DFT results

r2SCAN with HSE06 band edges run on TiMg6O8 (space group Fm-3m), F atom occupying an O lattice site (F(O)), 24e (0.23, 0, 0) (remark: further charges may be stable) finished: zero-phonon line energy E_ZPL for capture of a hole by the defect with charge 0 = 4.65 eV, Franck–Condon shift for hole capture at charge 0 = 0.97 eV, average phonon energy for hole capture in charge state 0 = 77 meV, lower bound on the Huang–Rhys factor S for hole capture in charge state 0 = 12.6, photoluminescence peak energy for radiative recombination of a valence-band hole with the defect in charge state 0 = 3.68 eV
DFT (r2SCAN) run on Al4RhFeY2 (space group Amm2) finished: mean atomic volume = 18.6 A^3/atom